1. Hf4InS8 [No. 216]: PBE magnetic moment 0.00 μB per formula unit
2. V5TlSe8 [No. 8]: r2SCAN (remark: the magnetic order is undecided) net magnetic moment 10.00 μB per formula unit
3. Ge3Te4 [No. 166]: r2SCAN total spin moment 0.00 μB/formula unit
4. Hf2VPd9 [P4/mmm]: r2SCAN net moment 1.77 μB/formula unit
5. Mg19Ba5Ge12 [No. 189]: r2SCAN total magnetic moment 0.00 μB/formula unit
6. BiTeS4 [No. 129]: r2SCAN+rVV10 net moment per formula unit 0.00 μB
7. TiSiO4 [No. 63]: r2SCAN net magnetic moment 0.00 μB/formula unit
8. FeTlCl6 [No. 148]: HSE06 (remark: other calculations of this phase find no net moment) magnetic moment 5.00 μB per formula unit
9. CoLiF4 [No. 14]: r2SCAN+U magnetic moment 0.00 μB/formula unit
10. Co6Ge2C [No. 123]: r2SCAN total magnetic moment 4.54 μB per formula unit
11. RuCo2Ni2Al5 [Amm2]: HSE06 (remark: another spin order may be lower) magnetic moment per formula unit 1.86 μB
12. Rb2PuI4Br2 [C2/m]: r2SCAN+U net moment per formula unit 0.00 μB
13. hexagonal VBaSe3: PW91 total magnetic moment 0.83 μB/formula unit
14. BeCO3 [No. 174]: PBE total spin moment per formula unit 0.00 μB
15. SnFeCu2S4 [No. 111]: r2SCAN total magnetic moment per formula unit 0.00 μB
16. IrSrBa2 [No. 71]: r2SCAN magnetic moment per formula unit 0.00 μB
17. TlLi2S2 [No. 139]: PBE magnetic moment 0.00 μB per formula unit
18. Mo3MgTe4I4 [No. 160]: r2SCAN+rVV10 total magnetic moment per formula unit 0.00 μ_B
19. Ta2VO6 [P42/mnm]: MGGAC (remark: not the ground state) total magnetic moment per formula unit 3.00 μ_B
20. Ti4Fe3SrO12 [No. 204]: PBE+U (remark: another spin order may be lower) magnetic moment 12.0 μB per formula unit
21. GaFeGe [No. 70]: HSE06 total magnetic moment 1.77 μB/formula unit
22. CrCu4Se5 [No. 166]: r2SCAN+rVV10 (remark: the magnetic order is undecided) total magnetic moment per formula unit 2.86 μ_B
23. ZnTeO4 [No. 13]: PBEsol total magnetic moment per formula unit 0.00 μB
24. BaSr4O5 [C2/m]: r2SCAN+rVV10 net moment per formula unit 0.00 μB
25. Zn8Ge6IrTaO24 [P-1]: r2SCANh total magnetic moment 0.00 μB/formula unit
26. cubic Ba2BiTaO6 [Fm-3m]: r2SCAN+rVV10 magnetic moment 0.00 μB per formula unit
27. TiMo6S14Cl12 [R-3m]: r2SCAN+D4 magnetic moment 0.00 μB/formula unit
28. A-site-ordered perovskite Fe4Cu3YO12: r2SCAN+U magnetic moment per formula unit 0.00 μB
29. Cs3V2CrF12 [Amm2]: PBEsol (remark: another spin order may be lower) net moment 7.00 μB/formula unit
30. pyrochlore V2Lu2O7: r2SCAN+U total magnetic moment 2.00 μB per formula unit
31. Sc2N [No. 164]: r2SCAN net magnetic moment 0.00 μB per formula unit
32. GaSbPo2 [No. 166]: r2SCAN+D4 total spin moment per formula unit 0.00 μB